{"formula": "monoclinic MnPt5", "sg": "No. 12", "xc": "r²SCAN", "formation enthalpy [eV/atom]": -0.32}
{"formula": "orthorhombic BiSc2IrO8", "sg": "No. 65", "xc": "r²SCAN", "root mean square displacement (RMSD) of Bi along the crystallographic a axis at 298 K [Å]": 0.059, "rms vibrational amplitude of Bi in the b direction at 298 K [Å]": 0.072, "root mean square atomic displacement (Bi, ∥ c, 298 K) [Å]": 0.050, "root mean square displacement (RMSD) of Sc along the crystallographic a axis at 298 K [Å]": 0.074, "rms vibrational amplitude of Sc in the b direction at 298 K [Å]": 0.068, "root mean square atomic displacement (Sc, ∥ c, 298 K) [Å]": 0.060}
{"formula": "cubic HfMoFe4", "sg": "No. 216", "xc": "r²SCAN", "total magnetic moment per atom [μ_B/atom]": 1.62}
{"formula": "tetragonal AgCuInGaTe4", "sg": "No. 82", "case": "tellurium vacancy defect", "xc": "DD-RSH-CAM", "(0/2+) thermodynamic transition level above the valence band edge [eV]": 0.12, "(0/2+) thermodynamic transition level below the conduction band edge [eV]": 1.28, "(-/0) thermodynamic transition level above the valence band edge [eV]": 0.91, "(-/0) thermodynamic transition level below the conduction band edge [eV]": 0.49, "(2-/-) thermodynamic transition level above the valence band edge [eV]": 1.14, "(2-/-) thermodynamic transition level below the conduction band edge [eV]": 0.26}
{"formula": "SrRhAgGe", "sg": "P4/nmm", "xc": "r²SCAN", "reflectance (λ = 450 nm) [%]": 42, "reflectance (λ = 550 nm) [%]": 48, "reflectance (λ = 633 nm) [%]": 56, "reflectance (λ = 650 nm) [%]": 57}
{"formula": "triclinic Ag2CuPO4", "sg": "No. 1", "xc": "r²SCAN", "Fröhlich α (electrons)": 2.54, "stabilisation energy of the electron polaron [meV]": 88, "electron-polaron mass m_pol [m0]": 1.7, "hole Fröhlich parameter αh": 4.25, "hole polaron binding energy [meV]": 152, "hole-polaron mass m_pol [m0]": 9.2}
{"formula": "orthorhombic Si2C3", "sg": "No. 74", "case": "+2.4% biaxial strain parallel to (010), zero out-of-plane strain", "xc": "r²SCAN+D3(BJ)", "remark": "doubtful: the k-mesh, or the interpolation on it, may be too coarse", "D(E) averaged from about 0.2 eV below to about 0.2 eV above EF [states/eV per atom]": 0.214}
{"formula": "monoclinic BaLaI4", "sg": "No. 15", "xc": "r²SCAN+rVV10", "luminous transmittance T_lum for a 10 nm thin film [%]": 89, "spectral width of the hyperbolic regime [eV]": 0.65, "mean imaginary part of the interband dielectric function from 800 to 2500 nm": 1.2}
{"formula": "tetragonal CdSbP", "sg": "No. 91", "case": "temperature: 300", "xc": "r²SCAN", "κph ∥ c (300 K, BTE, r2SCAN) [W m-1 K-1]": 3.30}
{"formula": "trigonal In2ZrF6", "sg": "No. 164", "xc": "optB88-vdW", "formation enthalpy [eV/atom]": -3.11}
{"formula": "SrMo2O4(PO4)2", "sg": "P21/c", "xc": "r²SCAN shifted to the HSE06 gap", "static refractive index n(0)": 1.89, "ion-clamped dielectric constant": 3.59, "real part of the complex refractive index at 589 nm": 1.94, "long-wavelength refractive-index anisotropy": 0.111, "birefringence at 589 nm": 0.116, "Abbe number": 26}
{"formula": "orthorhombic MgSiSb2", "sg": "No. 33", "xc": "r²SCAN", "remark": "without LO-TO splitting", "ω_max(Γ) [cm⁻¹]": 348}
{"formula": "cubic SrCa12Zn6", "sg": "No. 204", "xc": "r²SCAN", "Re(ε) at 633 nm": -9.5, "absorptive part ε2 of the complex permittivity for 633 nm light": 6.0}
{"formula": "tetragonal SrAg2Se2", "sg": "No. 139", "xc": "BLYP", "formation enthalpy [eV/atom]": -0.90}
{"formula": "Sr2CoTaO6", "sg": "Fm-3m", "case": "Li on Sr's site, in the growth that favours it most", "xc": "r²SCAN with HSE06 band edges", "remark": "further charges may be stable", "defect formation energy with EF halfway between the VBM and CBM [eV]": 1.80}
{"formula": "monoclinic La8PtAg2", "sg": "No. 12", "xc": "r²SCAN", "elastic modulus c46 [GPa]": 2.0}